Calculated properties

When CaAgBi in P6<sub>3</sub>mc is calculated with HSE06+D3, the net magnetic moment μ is 0.00 Bohr magnetons per atom.
When K<sub>2</sub>LiAlP<sub>2</sub> in Ibam is calculated with r2SCAN, the net magnetic moment μ is 0.00 Bohr magnetons per atom.
When ZnIn4SeS4 in R3m is calculated with r2SCAN+rVV10, the net magnetic moment μ is 0.00 Bohr magnetons per atom.
When ScC<sub>2</sub>O<sub>4</sub>Cl<sub>3</sub> in C2/m is calculated with r2SCAN+rVV10, the net magnetic moment μ is 0.00 Bohr magnetons per atom.
We ran PBEsol on ThAu<sub>2</sub>Ga<sub>2</sub> in I4/mmm and found that its net magnetic moment μ is 0.00 Bohr magnetons per atom.
We ran r2SCAN on KPt<sub>2</sub>InS<sub>6</sub> in C2/m and found that its net magnetic moment μ is 0.00 Bohr magnetons per atom.
When CsAlCl4 in Pnma is calculated with r2SCAN+rVV10, the net magnetic moment μ is 0.00 Bohr magnetons per atom.
We ran r2SCAN on CsBiAlF<sub>7</sub> in P3 and found that its net magnetic moment μ is 0.00 Bohr magnetons per atom.
We ran r2SCAN+rVV10 on ThPo in Pm-3m and found that its net magnetic moment μ is 0.00 Bohr magnetons per atom.
We ran r2SCAN+rVV10 on LiBrF<sub>2</sub> in C2/m and found that its net magnetic moment μ is 0.00 Bohr magnetons per atom.
We ran r2SCAN on VCrB<sub>4</sub> in R-3m and found that its net magnetic moment μ is 0.00 Bohr magnetons per atom.
When Mn3Fe3Si2 in Im-3m is calculated with PBE, the net magnetic moment μ is 1.45 Bohr magnetons per atom.
We ran r2SCAN+rVV10 on Cs<sub>2</sub>CuHgCl<sub>6</sub> in P4<sub>2</sub>/mnm and found that its net magnetic moment μ is 0.00 Bohr magnetons per atom.
When Li3NiO3 in P312 is calculated with r2SCAN, the net magnetic moment μ is 0.00 Bohr magnetons per atom.
When NiBe<sub>2</sub>B<sub>3</sub> in P2<sub>1</sub>/m is calculated with r2SCAN, the net magnetic moment μ is 0.00 Bohr magnetons per atom.
We ran r2SCAN+rVV10 on CsCl-type LiHg and found that its net magnetic moment μ is 0.00 Bohr magnetons per atom.
When SrAcCuH<sub>6</sub> in Cm is calculated with r2SCANh, the net magnetic moment μ is 0.00 Bohr magnetons per atom.
We ran r2SCAN on LaInSb<sub>2</sub> in P4/nmm and found that its net magnetic moment μ is 0.00 Bohr magnetons per atom.
We ran r2SCAN+U on KSrCrF<sub>6</sub> in P31c (remark: the magnetic order is undecided) and found that its net magnetic moment μ is 0.33 Bohr magnetons per atom.
When BaMg2S3 in Cc is calculated with r2SCAN, the net magnetic moment μ is 0.00 Bohr magnetons per atom.
We ran r2SCAN+rVV10 on ordered Ba<sub>0.5</sub>Sr<sub>0.5</sub>Cl<sub>2</sub> in P-6 and found that its net magnetic moment μ is 0.00 Bohr magnetons per atom.
When Ba<sub>3</sub>Ni<sub>4</sub>P<sub>4</sub>H<sub>2</sub> in P4mm is calculated with r2SCAN, the net magnetic moment μ is 0.00 Bohr magnetons per atom.
We ran r2SCAN+rVV10 on NaPbSb in P6<sub>3</sub>mc and found that its net magnetic moment μ is 0.00 Bohr magnetons per atom.
When BaSi<sub>2</sub> in R3m is calculated with r2SCAN, the net magnetic moment μ is 0.00 Bohr magnetons per atom.